r2SCAN run on Mg5Pd2Zn in Pbam finished: electrons per atom (filled shells, Pd 4d) = 9.7, band centre from the Fermi level (filled shells, Pd 4d) = -3.14 eV, electrons per atom (filled shells, Zn 3d) = 10, band centre from the Fermi level (filled shells, Zn 3d) = -7.69 eV
r2SCAN run on TbPd2Ge2 in I4/mmm finished: plasma frequency = 5.50 eV, rms Fermi velocity = 6.88 ×10⁵ m/s, resistivity times mean free path = 11.6 ×10⁻¹⁶ Ω m², lowest plasma frequency = 4.66 eV, highest plasma frequency = 6.88 eV, resistivity times mean free path along best axis = 7.87 ×10⁻¹⁶ Ω m²
HSE06 run on GdSi in Pnma, (010)-oriented surface, 7.7 Å film finished: magnetic moment = 3.77 μB/atom
G0W0@r2SCAN run on Nb3C2 in Fddd finished: lifetime of electrons at 2 eV by G0W0 = 8.1 fs, inelastic mean free path of electrons at 2 eV by G0W0 = 2.3 nm, inelastic mean free path of electrons at 5 eV by G0W0 = 0.4 nm, lifetime of holes at 2 eV by G0W0 = 6.0 fs, inelastic mean free path of holes at 2 eV by G0W0 = 1.12 nm